DFT results

Task: estimate the DFT (r2SCAN) result for Li2CuGa in P4/nmm.
Answer: density 4.44 g/cm³, energy above competing phases 15 meV/atom, cohesive energy 2.71 eV/atom and states at Fermi level 0.28 per eV per atom

Q: What does r2SCAN+rVV10 give for K$_{3}$Ag$_{3}$P$_{2}$ in R$\bar{3}$m?
A: The density is 4.06 g/cm³, the energy above competing phases is -29 meV/atom and the cohesive energy is 2.81 eV/atom.

Q: What does DFT (r2SCAN) give for KAu5 in P6/mmm?
A: The density is 13.25 g/cm³, the cohesive energy is 3.24 eV/atom and the states at Fermi level is 0.22 per eV per atom.

Task: estimate the DFT-PBEsol result for CdPd in P$\bar{6}$m2.
Answer: density 10.86 g/cm³, mean distance to the nearest neighbour 2.787 Å, lattice constant a 2.964 Å, lattice constant c 4.399 Å and mean distance from the Cd site to its 12 nearest neighbours 2.875 Å

Task: estimate the DFT (r2SCAN) result for Hf$_{3}$Mo$_{3}$Ir$_{2}$ in R32.
Answer: density 14.69 g/cm³, cohesive energy 6.66 eV/atom and states at Fermi level 0.75 per eV per atom

Q: What does DFT (r2SCAN) give for Tl$_{4}$Ca$_{3}$Mn$_{2}$S$_{7}$ in P3m1?
A: The density is 5.05 g/cm³, the energy above competing phases is 24 meV/atom and the cohesive energy is 3.95 eV/atom.

Task: estimate the DFT (r2SCAN) result for orthorhombic LiTiO(PO$_{4}$).
Answer: density 3.23 g/cm³, energy above competing phases -11 meV/atom and cohesive energy 5.82 eV/atom

Task: estimate the DFT (r2SCAN) result for Na$_{5}$SnTe in P4/mmm.
Answer: density 2.88 g/cm³, cohesive energy 2.13 eV/atom and states at Fermi level 0.164 per eV per atom

Task: estimate the DFT (r2SCAN) result for BaPt$_{4}$Ge$_{4}$ in P4$_{2}$/nmc (non-spin-polarized).
Answer: density 11.54 g/cm³, cohesive energy 5.09 eV/atom and states at Fermi level 0.41 per eV per atom

Task: estimate the DFT-PBE result for Te$_{2}$O$_{5}$ in P2$_{1}$.
Answer: density 5.25 g/cm³, energy above competing phases -6 meV/atom and cohesive energy 3.80 eV/atom
Experiment gives it a density of 5.69 g/cm³.

Q: What does r2SCAN+rVV10 give for Zn$_{2}$SeS in P$\bar{4}$m2?
A: The density is 4.81 g/cm³, the energy above competing phases is 10 meV/atom and the cohesive energy is 3.16 eV/atom.

Task: estimate the DFT-PBE result for antifluorite Li2S in Fm-3m.
Answer: density 1.64 g/cm³, energy above competing phases -730 meV/atom and cohesive energy 3.45 eV/atom
Experimentally, Li2S (Fm-3m) has a density of 1.66 g/cm³ (given as specific gravity) and a cohesive energy of 250.8 kcal/mol (antifluorite).

Task: estimate the DFT (r2SCAN) result for TbTl in P4/mmm.
Answer: density 11.24 g/cm³, energy above competing phases 13 meV/atom and states at Fermi level 0.52 per eV per atom

Q: What does DFT-PBE give for Cs2Zn3S4 in C222?
A: The density is 4.13 g/cm³, the energy above competing phases is 38 meV/atom and the cohesive energy is 2.83 eV/atom.
Measurements on Cs2Zn3S4 (Cs2Mn3S4 type, Ibam) find a density of 4.22 g/cm³ (directly measured density).

Task: estimate the r2SCAN+U+rVV10 result for NiCrO$_{3}$ in R3c.
Answer: density 5.62 g/cm³, energy above competing phases 51 meV/atom and states at Fermi level 0.19 per eV per atom

Task: estimate the DFT-PBEsol result for La$_{2}$Cd$_{3}$Sn in P3m1.
Answer: density 7.57 g/cm³ and states at Fermi level 0.20 per eV per atom

Task: estimate the r2SCAN+rVV10 result for NbSeI$_{3}$ in C2/c.
Answer: density 5.43 g/cm³, energy above competing phases 2 meV/atom and cohesive energy 3.40 eV/atom

Q: What does DFT (r2SCAN) give for KNb$_{3}$O$_{6}$ in Immm?
A: The density is 5.49 g/cm³, the energy above competing phases is 19 meV/atom, the cohesive energy is 6.39 eV/atom and the states at Fermi level is 0.19 per eV per atom.

Task: estimate the DFT (r2SCAN) result for VNiGa in F$\bar{4}$3m.
Answer: density 7.10 g/cm³, energy above competing phases 90 meV/atom and cohesive energy 4.31 eV/atom

Q: What does DFT (r2SCAN) give for MgMnSi in P4/nmm?
A: The density is 3.14 g/cm³, the energy above competing phases is 154 meV/atom, the cohesive energy is 3.33 eV/atom and the states at Fermi level is 0.04 per eV per atom.

Q: What does DFT-PBE give for CrMnAs$_{2}$ in P$\bar{3}$m1?
A: The density is 6.66 g/cm³, the energy above competing phases is 39 meV/atom, the cohesive energy is 3.68 eV/atom and the states at Fermi level is 0.60 per eV per atom.

Task: estimate the r2SCAN+rVV10 result for Rb2LiAgCl6 in I4/mmm.
Answer: density 3.24 g/cm³, energy above competing phases 49 meV/atom and cohesive energy 2.98 eV/atom

Task: estimate the r2SCAN+U result for BaCo2O4 in Ama2.
Answer: density 4.85 g/cm³

Q: What does DFT-PBEsol give for SrTl3 in Fm-3m?
A: The density is 9.90 g/cm³ and the states at Fermi level is 0.41 per eV per atom.